[LAK] AuCu3-type ScGa₃: volume of the unit cell = 70.75 Å³, number of atoms in the cell = 4